First-principles data

Formula  Symmetry  Theory  Result
CsK₂In₂AlSe₆  I4cm  r²SCAN+rVV10  unit cell volume 1381 Å³; number of formula units Z 4
Ti₃ZnIn  C2/m  r2SCAN meta-GGA  unit cell volume (Z = 4) 348.6 Å³
ordered Ga₀.₂₅Sc₀.₇₅N  P4̄3m  PET-OMat-S (machine-learned potential)  cell volume V (8 atoms) 111.5 Å³
MAB phase Mo₂AlB₂  -  r2SCAN meta-GGA  volume of the unit cell 110.5 Å³; number of formula units Z 2
RbAsF₄  C2  r2SCAN meta-GGA  cell volume 223.2 Å³; number of atoms in the cell 12; volume per atom 18.60 Å³
WRe2S6  P-6m2  DFT-LDA  cell volume 152.4 Å³; number of formula units Z 1; volume per atom 16.94 Å³
Au  Im3̄m  r2SCAN meta-GGA  cell volume V 35.87 Å³; number of atoms in the cell 2
B2 ZrZn  -  r2SCAN meta-GGA  volume of the unit cell (Z = 1) 36.70 Å³; volume per atom 18.35 Å³
CuZn₃  I4/mmm  N12  unit-cell volume 106.5 Å³; number of formula units Z 2
FeAl  Pm3̄m  MEAM (force field)  volume of the conventional unit cell (2 atoms) 24.88 Å³
CsInO2  R3m  PET-OMAD-S+D3(BJ) (machine-learned potential)  unit cell volume (hexagonal axes, 12 atoms) 195.6 Å³
Zr₂PTe₂  R3̄m  r²SCAN+rVV10  conventional cell volume (hexagonal axes, 15 atoms) 377.4 Å³